{"formula": "Fe₉Hf₂Sc", "sg": "R3̄m", "xc": "r2SCAN", "remark": "metallic, and in good metals electrons carry most of the heat", "bulk over shear modulus": 1.81, "longitudinal sound speed [km/s]": 5.43, "transverse sound speed [km/s]": 3.06, "mean sound speed [km/s]": 3.41, "Debye temperature [K]": 420, "minimum lattice thermal conductivity [W/(m K)]": 1.1}
{"formula": "CrCoSi", "sg": "Pnma", "case": "double counting: fixed, bands: r2scan, kelvin: 600", "xc": "r²SCAN+DMFT at 600 K with a fixed double counting, paramagnetic", "paramagnet's gap by DMFT [eV]": 0.0}
{"formula": "InPbBr₃", "sg": "P2₁/m", "xc": "r²SCAN+rVV10", "isochoric specific heat at 298 K [J/(g K)]": 0.220}
{"formula": "Zn₅Se₃Te₂", "sg": "R3m", "xc": "Stillinger-Weber (force field)", "shear modulus (Hill average) [GPa]": 32.59, "Young's modulus (Hill average) [GPa]": 85.80, "elastic constant C11 [GPa]": 140.0, "elastic constant C12 [GPa]": 64.08, "elastic constant C13 [GPa]": 47.65, "elastic constant C33 [GPa]": 111.5}